Mg2SeS (No. 122) was studied in r2SCAN meta-GGA (remark: signs depend on the cell's orientation), where its piezoelectric stress coefficient e14 equals -0.26 C m⁻² and its piezoelectric stress coefficient e36 equals -0.26 C m⁻². Within r2SCAN meta-GGA, CaTi2O2(PO4)2 (No. 43) (remark: signs depend on the cell's orientation) is found to have a piezoelectric stress coefficient e15 of -0.82 C m⁻², a piezoelectric stress coefficient e24 of -0.01 C m⁻², a piezoelectric stress coefficient e31 of -0.89 C m⁻², a piezoelectric stress coefficient e32 of 0.02 C m⁻² and a piezoelectric stress coefficient e33 of -0.72 C m⁻². Within r2SCAN meta-GGA, YInWO6 (No. 102) (remark: signs depend on the cell's orientation) is found to have a piezoelectric stress coefficient e15 of 0.32 C m⁻², a piezoelectric stress coefficient e31 of 0.50 C m⁻² and a piezoelectric stress coefficient e33 of 0.01 C m⁻². Within r²SCAN+U and HSE06, Zn3MnO4 (No. 31) (remark: signs depend on the cell's orientation) is found to have a piezoelectric stress coefficient e15 of 0.49 C m⁻², a piezoelectric stress coefficient e24 of 0.49 C m⁻², a piezoelectric stress coefficient e31 of 0.62 C m⁻², a piezoelectric stress coefficient e32 of 0.63 C m⁻² and a piezoelectric stress coefficient e33 of -1.26 C m⁻². AgIn5Se8 (No. 111) was studied in r²SCAN+rVV10 and r²SCAN (remark: signs depend on the cell's orientation), where its piezoelectric stress coefficient e14 equals -0.24 C m⁻² and its piezoelectric stress coefficient e36 equals -0.29 C m⁻². MnS3O9 (No. 9) was studied in r²SCAN+U and HSE06 (remark: signs depend on the cell's orientation), where its piezoelectric stress coefficient e31 equals 0.06 C m⁻², its piezoelectric stress coefficient e32 equals -0.20 C m⁻², its piezoelectric stress coefficient e33 equals -0.33 C m⁻² and its piezoelectric stress coefficient e35 equals 0.17 C m⁻². Ba(AsF6)2 (No. 1) was studied in r²SCAN+rVV10 and r²SCAN (remark: signs depend on the cell's orientation), where its piezoelectric stress coefficient e11 equals 0.02 C m⁻², its piezoelectric stress coefficient e12 equals -0.01 C m⁻², its piezoelectric stress coefficient e13 equals 0.04 C m⁻², its piezoelectric stress coefficient e14 equals -0.01 C m⁻², its piezoelectric stress coefficient e15 equals -0.05 C m⁻² and its piezoelectric stress coefficient e16 equals -0.07 C m⁻². Within r2SCAN meta-GGA, As2Te2O9 (Cc) (remark: signs depend on the cell's orientation) is found to have a piezoelectric stress coefficient e11 of 0.25 C m⁻², a piezoelectric stress coefficient e12 of 0.26 C m⁻², a piezoelectric stress coefficient e13 of 0.13 C m⁻², a piezoelectric stress coefficient e15 of 0.03 C m⁻², a piezoelectric stress coefficient e24 of -0.19 C m⁻² and a piezoelectric stress coefficient e26 of -0.13 C m⁻².